Crystal; Symmetry; Method; 5d-projected local density of states at the Fermi level per eV per mercury atom; 6d-projected local density of states at the Fermi level per eV per plutonium atom; 5f-projected local density of states at the Fermi level per eV per plutonium atom; 2p-projected local density of states at the Fermi level per eV per fluorine atom
Hg2PuF4; C2/m; r2SCAN+U; 0.006; 0.007; 3.88; 0.035